DFT results

r2SCAN+rVV10 gives C5H8NO3PS (P21/c) an electron density-of-states effective mass of 11 m_0, a N_c at room temperature of 9.3e+20 cm^-3, a ΔE to next CB of 0.00 eV, an effective mass of holes of 6.8 m_0, a m*_DOS,h of 6.9 m_0 and an effective density of states in the valence band at room temperature of 4.6e+20 cm^-3.
r2SCAN+D3(BJ) predicts that Rb4Pd2SeS3 (Cm) (remark: doubtful) has a reciprocal of the direction-averaged inverse hole effective mass of 1.226 m_0.
r²SCAN gives Na2O3Zn2 (P21/c) a mean Na Bader volume of 8.7 Å3, a mean Zn Bader volume of 11.5 Å3 and a mean O Bader volume of 16.1 Å3.
HSE gives Zr2AlO (P63/mmc) a DOS near E_F (about ±0.2 eV) of 0.435 states/eV per atom.
r²SCAN gives Ca2Mg3Ga2 (C2/m) a resistivity × MFP, worst axis of 22.5 ×10⁻¹⁶ Ω m².
optB88-vdW gives AsSnTe3 (P21/m) a V/N of 33.4 Å^3/atom.
HSE gives Cs3PaPu3Se8 (R-3m) a calculated smallest direct gap of 1.84 eV.
r2SCAN with HSE06 band edges predicts that Mn on Zn's site in ZnGa3ON3 (P1) (site 1a at 0.49 0.5 0.5) has a charge-state transition level (2+/+) referenced to the VBM of 0.67 eV, a charge-state transition level (2+/+) under the CBM of 1.94 eV, a charge-state transition level (+/0) referenced to the VBM of 1.38 eV and a charge-state transition level (+/0) under the CBM of 1.23 eV.
r²SCAN gives neutral antisite Ni on the Nb sublattice (site 2 of 2) in Nb3Ni5Sb5 (C2) (26-atom simulation cell) (remark: doubtful: the moment doesn't fit the electron count, so bands are partly filled on this k-mesh) a total magnetization of the cell of 1.431 Bohr magnetons and a maximum atom-resolved spin moment of 0.808 Bohr magnetons.
r2SCAN shifted to the HSE06 gap gives AgSnO(PO4) (C2/c) a long-wavelength refractive index of 1.80, a high-frequency dielectric constant ε_∞ of 3.25, a refractive index at 589 nm of 1.83, a double refraction at long wavelengths of 0.045, a 589 nm birefringence of 0.048 and a reciprocal dispersive power of 46.
r2SCAN+rVV10 predicts that Ca5In2Sb6 (Pbam) has a specific heat c_v at 298 K of 0.270 kJ/(kg K).
r²SCAN predicts that GaN covered by a-Mg0.7Ta0.3O1.45 (remark: a learned potential made the glass) has a ρ (insulator) of 5.196 g/cm³ and an ε_∞ of the gate dielectric of 3.300.